barium lead molybdenum oxide Ba23PbMo8O48 (No. 1) by r2SCANh → unit-cell volume (Z = 1) 1318 Å³, volume per atom 16.47 Å³
magnesium zinc oxide MgZn2O3 (No. 36) by r2SCAN → volume of the conventional unit cell (Z = 4) 283.4 Å³